Simulation summary

## Cs3Se2O8 in C2
hybrid DFT (HSE06) results
sizes of the largest moments within atomic spheres (O): 0.39 μB

## NiSbO4 in I41md
hybrid DFT (HSE06) results
sizes of the largest moments within atomic spheres (Ni): 1.19 μB
sizes of the largest moments within atomic spheres (O): 0.12 μB

## ThPa3O8 in R-3m
hybrid DFT (HSE06) results
sizes of the largest moments within atomic spheres (Pa): 0.80 μB

## ScB12C2 in Imma
hybrid DFT (HSE06) results
sizes of the largest moments within atomic spheres (Sc): 0.34 μB